PET-OMAD-S (machine-learned potential) gives tetragonal BaCdIn3 (space group #107) a cell volume V of 283.7 Å³ and a number of formula units Z of 2.

MACE-MPA-0+D3(BJ) (machine-learned potential) predicts that AgCuCl2 (space group P3m1) has a volume of the unit cell of 87.60 Å³, a number of atoms in the cell of 4 and a volume per atom of 21.90 Å³.

LDA predicts that CSi11 (space group Pmm2) has a unit cell volume (12 atoms) of 214.0 Å³.

WC gives tetragonal CaCuSi3 (space group #107) a cell volume (Z = 2) of 167.5 Å³ and a volume per atom of 16.75 Å³.